DFT results

Calculations on AgNi4Nb [F-43m] with PET-OMat-S (machine-learned potential) yield a unit cell volume of 306.3 Å³ and a number of atoms in the cell of 24.
With r²SCAN+rVV10, we obtain for WNb [Cmmm] a unit cell volume of 66.84 Å³, a number of formula units Z of 2 and a volume per atom of 16.71 Å³.
With HSE06, we obtain for InAu2 [Fd-3m] a unit cell volume of 488.3 Å³ and a number of atoms in the cell of 24.
Calculations on BaSnF6 (barium hexafluorostannate) [Fm-3m] with r2SCAN yield a unit cell volume of 758.4 Å³, a number of formula units Z of 4 and a volume per atom of 23.70 Å³.